Simulation summary

Y<sub>3</sub>Co<sub>4</sub>As<sub>4</sub> (Immm) by r2SCAN+rVV10 -> cell volume V (22 atoms) 364.0 Å³
CaNi<sub>3</sub>AgB (P6/mmm) by r2SCAN+rVV10 -> unit cell volume (Z = 2) 160.6 Å³
AlCu<sub>2</sub>InO<sub>4</sub> (P-3m1) by MACE-MPA-0 (machine-learned potential) -> volume of the conventional unit cell 98.17 Å³, number of formula units Z 1
FePd4Ni7 (P2/m) by DFT-PBEsol -> cell volume (Z = 1) 144.1 Å³
K<sub>3</sub>NbSeTe<sub>3</sub> (R3m) by AM05 -> cell volume V (hexagonal axes, 24 atoms) 902.2 Å³, volume per atom 37.59 Å³
C<sub>12</sub>H<sub>9</sub>Cl<sub>2</sub>CuN<sub>3</sub>S (Cc) by r2SCAN+rVV10 -> volume of the unit cell 1226 Å³, number of atoms in the cell 112, volume per atom 10.95 Å³
Sr2IrCuAl4 (Amm2) by DFT-r2SCAN -> unit cell volume (16 atoms) 349.1 Å³
PbInNH<sub>2</sub> (P-6m2) by rev-vdW-DF2 -> volume of the unit cell (5 atoms) 93.76 Å³
ZrRhCuIn (F-43m) by r2SCAN+D3(BJ) -> volume of the unit cell (Z = 4) 264.0 Å³
FeAgAl<sub>2</sub> (P4/mmm) by DFT-r2SCAN -> unit-cell volume (4 atoms) 55.96 Å³
Rb<sub>2</sub>Zr<sub>11</sub>NbTe<sub>8</sub> (Cmmm) by DFT-r2SCAN -> cell volume 1302 Å³, number of atoms in the cell 44
Ca<sub>7</sub>Fe<sub>2</sub>O<sub>9</sub> (Imm2) by r2SCAN+U -> volume of the unit cell 476.6 Å³, number of formula units Z 2, volume per atom 13.24 Å³
TaRu<sub>2</sub>RhAl<sub>2</sub> (P4mm) by optB88-vdW -> unit cell volume 86.82 Å³, number of atoms in the cell 6
CaCoNi<sub>2</sub>Ga<sub>4</sub> (R-3m) by DFT-PBEsol -> volume of the unit cell (hexagonal axes, 24 atoms) 368.1 Å³, volume per atom 15.34 Å³
Pb3SnSe2Te2 (P4/mmm) by PET-OMat-S (machine-learned potential) -> cell volume V (8 atoms) 258.0 Å³
Cs2PbSnBr2Cl4 (I4/mmm) by DFT-r2SCAN -> cell volume 743.9 Å³, number of formula units Z 2, volume per atom 37.20 Å³